DFT results

When GeBrCl (Cmc2₁, no. 36) is calculated with rev-vdW-DF2, the unit cell volume is 341.6 Å³, the number of atoms in the cell is 12 and the volume per atom is 28.47 Å³.

When CaPdSn2 (Cmcm) is calculated with r2SCAN, the cell volume V is 371.8 Å³ and the number of atoms in the cell is 16.

We ran HSE06+D3 on Bi₂ZnTiO₆ (Cm, no. 8) and found that its unit cell volume is 266.8 Å³ and its number of formula units Z is 2.

We ran PET-OMAD-S (machine-learned potential) on B2 ScRu (Pm-3m) and found that its unit cell volume (2 atoms) is 31.68 Å³ and its volume per atom is 15.84 Å³.

When Hf₈Cd₂Al₂N₅ (P-3m1, no. 164) is calculated with r2SCAN, the cell volume V is 265.0 Å³, the number of atoms in the cell is 17 and the volume per atom is 15.59 Å³.

We ran Stillinger-Weber (force field) on Zn₃SSeTe (Imm2, no. 44) and found that its unit cell volume is 286.1 Å³, its number of atoms in the cell is 12 and its volume per atom is 23.84 Å³.

When HfTaZn₄ (F-43m, no. 216) is calculated with r2SCAN, the volume of the unit cell is 367.7 Å³ and the number of formula units Z is 4.

When ordered Ta₀.₅Nb₀.₅Pd₂ (Pmmm, no. 47) is calculated with r2SCAN, the volume of the unit cell is 93.37 Å³ and the number of atoms in the cell is 6.